## Nb5Mo4Ir in P4/mmm, tetragonal
DFT-r2SCAN results
E_hull: 57 meV per atom
cohesive energy per atom: 6.39 eV atom⁻¹
DOS at EF: 0.54 per eV per atom
γ_band: 12.7 mJ/(mol K²)
density: 10.4 g/cm3
ΔEf with SOC: -0.208 eV atom⁻¹

## Mo7Mn in R-3m
DFT-r2SCAN results
E_hull: 52 meV per atom
cohesive energy per atom: 5.28 eV atom⁻¹
DOS at EF: 0.62 per eV per atom
γ_band: 11.60 mJ/(mol K²)
density: 9.78 g/cm3

## Li2FePd3O8 in R-3m, rhombohedral
DFT-r2SCAN results
E_hull: 33 meV per atom
cohesive energy per atom: 4.16 eV atom⁻¹
DOS at EF: 0.18 per eV per atom
γ_band: 6.0 mJ/(mol K²)
density: 5.54 g/cm3

## BaPt6B4 in P-3m1, trigonal
DFT-r2SCAN results
E_hull: 4 meV per atom
cohesive energy per atom: 6.04 eV atom⁻¹
DOS at EF: 0.28 per eV per atom
γ_band: 7.3 mJ/(mol K²)
density: 12.73 g/cm3
ΔEf with SOC: -0.472 eV atom⁻¹

## Sc5CuIn4 in P4/mmm
DFT-r2SCAN results
E_hull: 17 meV per atom
cohesive energy per atom: 3.86 eV atom⁻¹
DOS at EF: 0.58 per eV per atom
γ_band: 13.6 mJ/(mol K²)
density: 5.83 g/cm3

## Mg6Ag5In in Immm, orthorhombic
DFT-r2SCAN results
E_hull: 4 meV per atom
cohesive energy per atom: 2.45 eV atom⁻¹
DOS at EF: 0.25 per eV per atom
γ_band: 7.1 mJ/(mol K²)
density: 5.93 g/cm3

## FeCo7 in Fmmm, orthorhombic
DFT-r2SCAN results
E_hull: 48 meV per atom
cohesive energy per atom: 4.73 eV atom⁻¹
DOS at EF: 0.59 per eV per atom
γ_band: 11.20 mJ/(mol K²)
density: 8.88 g/cm3

## AgAu4 in C2/m, monoclinic
DFT-r2SCAN results
E_hull: 9 meV per atom
cohesive energy per atom: 3.35 eV atom⁻¹
DOS at EF: 0.25 per eV per atom
γ_band: 2.95 mJ/(mol K²)
density: 17.02 g/cm3
ΔEf with SOC: -0.038 eV atom⁻¹

## HgTh2N2 in I4/mmm, tetragonal
DFT-r2SCAN results
E_hull: 0.0 meV per atom
cohesive energy per atom: 5.90 eV atom⁻¹
DOS at EF: 0.32 per eV per atom
γ_band: 3.75 mJ/(mol K²)
density: 10.59 g/cm3
ΔEf with SOC: -1.531 eV atom⁻¹

## Ca2CuZn in P4/mmm
DFT-r2SCAN results
E_hull: 81 meV per atom
cohesive energy per atom: 2.48 eV atom⁻¹
DOS at EF: 0.74 per eV per atom
γ_band: 7.00 mJ/(mol K²)
density: 3.74 g/cm3

## Sr4Ca2Bi5 in Ibam
r2SCAN+rVV10 results
E_hull: 62 meV per atom
cohesive energy per atom: 3.28 eV atom⁻¹
DOS at EF: 0.34 per eV per atom
γ_band: 8.8 mJ/(mol K²)
density: 6.43 g/cm3
ΔEf with SOC: -1.019 eV atom⁻¹

## La2Ir4PtGe3 in P-4m2, tetragonal
DFT-r2SCAN results
E_hull: 71 meV per atom
cohesive energy per atom: 6.14 eV atom⁻¹
DOS at EF: 0.54 per eV per atom
γ_band: 12.7 mJ/(mol K²)
density: 12.82 g/cm3
ΔEf with SOC: -0.759 eV atom⁻¹

## ScZrAl in I4mm
DFT-r2SCAN results
E_hull: 81 meV per atom
cohesive energy per atom: 4.75 eV atom⁻¹
DOS at EF: 0.69 per eV per atom
γ_band: 4.89 mJ/(mol K²)
density: 4.31 g/cm3

## ordered W0.1875Mo0.8125 in Amm2, orthorhombic
DFT-r2SCAN results
E_hull: 3 meV per atom
cohesive energy per atom: 6.07 eV atom⁻¹
DOS at EF: 0.48 per eV per atom
γ_band: 1.14 mJ/(mol K²)
density: 11.9 g/cm3
ΔEf with SOC: 0.004 eV atom⁻¹

## MgPdCuAu in Pmmm, orthorhombic
DFT-r2SCAN results
E_hull: 0.0 meV per atom
cohesive energy per atom: 3.74 eV atom⁻¹
DOS at EF: 0.19 per eV per atom
γ_band: 1.80 mJ/(mol K²)
density: 10.91 g/cm3
ΔEf with SOC: -0.461 eV atom⁻¹

## NdTl3 in Pm-3m
DFT-r2SCAN results
remark: 4f levels left out
E_hull: 0.0 meV per atom
DOS at EF: 0.47 per eV per atom
γ_band: 4.44 mJ/(mol K²)
density: 11.4 g/cm3
ΔEf with SOC: -0.420 eV atom⁻¹
measured: formation enthalpy -0.4317 eV/atom (AuCu3 type, 298 K, DTA)

## AgAuSb4 in P21/c
r2SCAN+rVV10 results
E_hull: 74 meV per atom
cohesive energy per atom: 2.98 eV atom⁻¹
DOS at EF: 0.41 per eV per atom
γ_band: 5.88 mJ/(mol K²)
density: 8.70 g/cm3
ΔEf with SOC: 0.033 eV atom⁻¹

## W2Ni21B6 in Fm-3m
DFT-r2SCAN results
E_hull: 0.0 meV per atom
cohesive energy per atom: 5.42 eV atom⁻¹
DOS at EF: 0.53 per eV per atom
γ_band: 36.2 mJ/(mol K²)
density: 9.86 g/cm3
ΔEf with SOC: -0.218 eV atom⁻¹

## Mg8Ga2Si in C2/m, monoclinic
DFT-r2SCAN results
E_hull: 72 meV per atom
cohesive energy per atom: 2.26 eV atom⁻¹
DOS at EF: 0.27 per eV per atom
γ_band: 7.0 mJ/(mol K²)
density: 2.70 g/cm3

## MnAg5Au6 in Immm
DFT-r2SCAN results
E_hull: 16 meV per atom
cohesive energy per atom: 3.29 eV atom⁻¹
DOS at EF: 0.30 per eV per atom
γ_band: 8.4 mJ/(mol K²)
density: 14.26 g/cm3
ΔEf with SOC: -0.116 eV atom⁻¹

## Ba3CrS5 in P63/mcm
DFT-r2SCAN results
E_hull: 73 meV per atom
cohesive energy per atom: 4.57 eV atom⁻¹
DOS at EF: 0.07 per eV per atom
γ_band: 1.44 mJ/(mol K²)
density: 4.61 g/cm3

## Hf5MoN6 in C2/m, monoclinic
DFT-r2SCAN results
E_hull: 105 meV per atom
cohesive energy per atom: 7.16 eV atom⁻¹
DOS at EF: 0.37 per eV per atom
γ_band: 10.6 mJ/(mol K²)
density: 13.04 g/cm3
ΔEf with SOC: -1.637 eV atom⁻¹

## Ba2PdAu7 in P-4m2
DFT-r2SCAN results
E_hull: 65 meV per atom
cohesive energy per atom: 3.72 eV atom⁻¹
DOS at EF: 0.19 per eV per atom
γ_band: 4.6 mJ/(mol K²)
density: 12.37 g/cm3
ΔEf with SOC: -0.502 eV atom⁻¹

## LaCu9Al2 in I41/amd, tetragonal
DFT-r2SCAN results
E_hull: 33 meV per atom
cohesive energy per atom: 4.04 eV atom⁻¹
DOS at EF: 0.50 per eV per atom
γ_band: 14.2 mJ/(mol K²)
density: 7.49 g/cm3

## WMnAs2 in Pmn21
DFT-r2SCAN results
E_hull: 83 meV per atom
cohesive energy per atom: 4.42 eV atom⁻¹
DOS at EF: 0.27 per eV per atom
γ_band: 2.60 mJ/(mol K²)
density: 10.01 g/cm3
ΔEf with SOC: -0.169 eV atom⁻¹

## CaY2S3 in P-3m1
DFT-r2SCAN results
E_hull: 0.0 meV per atom
cohesive energy per atom: 5.53 eV atom⁻¹
DOS at EF: 0.30 per eV per atom
γ_band: 4.20 mJ/(mol K²)
density: 4.01 g/cm3

## Y6Bi2Sb3Te in C2/m
r2SCAN+rVV10 results
E_hull: 3 meV per atom
cohesive energy per atom: 4.88 eV atom⁻¹
DOS at EF: 0.19 per eV per atom
γ_band: 5.4 mJ/(mol K²)
density: 6.66 g/cm3
ΔEf with SOC: -1.366 eV atom⁻¹

## YFeCoB2 in I-4m2, tetragonal
DFT-r2SCAN results
E_hull: 49 meV per atom
cohesive energy per atom: 5.60 eV atom⁻¹
DOS at EF: 0.22 per eV per atom
γ_band: 2.60 mJ/(mol K²)
density: 6.23 g/cm3

## La3CuAu2 in Cmmm, orthorhombic
DFT-r2SCAN results
E_hull: 66 meV per atom
cohesive energy per atom: 4.35 eV atom⁻¹
DOS at EF: 0.75 per eV per atom
γ_band: 10.56 mJ/(mol K²)
density: 9.27 g/cm3
ΔEf with SOC: -0.605 eV atom⁻¹

## PdGeSb in P21/c, monoclinic
DFT-r2SCAN results
E_hull: 34 meV per atom
cohesive energy per atom: 3.79 eV atom⁻¹
DOS at EF: 0.12 per eV per atom
γ_band: 0.87 mJ/(mol K²)
density: 8.13 g/cm3
ΔEf with SOC: -0.275 eV atom⁻¹

## Sr2ZnGa in P4/mmm, tetragonal
DFT-r2SCAN results
E_hull: 74 meV per atom
cohesive energy per atom: 2.26 eV atom⁻¹
DOS at EF: 0.65 per eV per atom
γ_band: 6.12 mJ/(mol K²)
density: 4.40 g/cm3

## Rh6Ir2Cu in C2/m, monoclinic
DFT-r2SCAN results
E_hull: 32 meV per atom
cohesive energy per atom: 5.63 eV atom⁻¹
DOS at EF: 1.17 per eV per atom
γ_band: 24.93 mJ/(mol K²)
density: 14.44 g/cm3
ΔEf with SOC: 0.005 eV atom⁻¹